monolayer ZrS3 stacked on monolayer In2Se3-oct | HSE06 with r2SCAN's spin-orbit shift | calculated bandgap of In2Se3-oct 1.504 eV | calculated bandgap of ZrS3 2.013 eV
Pnnm OsP2(010) on P42/mnm TiO2(110) | r2SCAN+rVV10 | ideal work of separation 0.685 J m-2 | shortest nearest-neighbour distance across the interface 1.58 Å | interfacial dipole -0.0482 eV
Sr3P4 [Fdd2] | r2SCAN+rVV10 | percent change in lattice parameter a per 1% change in volume 0.35 | Δb/b (%) per 1% ΔV/V 0.34 | per cent change in c-axis length for a unit-cell volume change of 1 per cent 0.31
α-Pt2Si (100)/hexagonal Ru (10-10) stack, lattice match 4 | r2SCAN+rVV10 | ideal work of separation 4.26 J m-2 | shortest nearest-neighbour distance across the interface 2.40 Å | work function difference (Pt2Si minus Ru) 0.423 eV
monoclinic AlBiCl6 [#14] | HSE06 | calculated bandgap 4.89 eV
monoclinic InTeBr [#14] | r2SCAN+rVV10 | maximum phonon frequency 224 cm⁻¹ | highest zone-center longitudinal optical phonon frequency 224 cm⁻¹ | average phonon wavenumber 104 cm⁻¹ | equivalent Debye temperature for the first phonon frequency moment 200 K | largest gap in the vibrational density of states (VDOS) 30 cm⁻¹ | zero-point energy 19.4 meV atom⁻¹
monoclinic PuLa2Tl3S6 [#12] | r2SCAN+rVV10 shifted to the HSE06 gap | refractive index n for 589 nm light polarised almost normal to the a–b plane 2.48 | 589 nm refractive index along an indicatrix axis inclined at 5° to b 2.52 | n(589 nm) at 7° from the a axis 2.53
SrTi2O5 [C2], (001) surface, ending in half a plane of Sr over O, from the bulk band edges | HSE06 | surface ionisation energy 5.42 eV
monoclinic MoZnO4, -1.5% uniaxial strain parallel to [001] | HSE06 | lowest q = 0 optical phonon frequency ν_opt (minus sign if imaginary) 80.66 cm⁻¹
orthorhombic BiGaSr2Sb [#59] | r2SCAN+rVV10 | Re(ε) at 633 nm 8.0 | imaginary relative permittivity (2nk) at 633 nm 11
cubic Fe5La3O12 [#230], Sr on the La site (SrLa), 1 out of 12 | r²SCAN | lattice constant a 12.78 Å | average distance from the dopant site to its 8 nearest neighbors 2.579 Å | lattice volume change on a per-atom basis -0.229 %
orthorhombic Zn2BaAs2, (100) surface plane, terminated by a half layer of Ba, with As, Zn, Zn, As, As, Zn, Zn, As, 2 Ba and As beneath | r²SCAN | calculated surface bandgap Eg 0.54 eV